Calculated properties

## rock-salt VN
revPBE results
cell volume V (Z = 4): 71.12 Å³

## AlGa3Sb2As2 in Amm2
LDA results
cell volume V (16 atoms): 426.9 Å³